First-principles data

DFT-PBEsol predicts that Nb3Zr3N4 in No. 155 has a phonon-limited resistivity at 300 K of 105.2 μΩ cm.

DFT-PBEsol predicts that Ag5Hf in No. 123 has a phonon-limited resistivity at 300 K of 17.5 μΩ cm.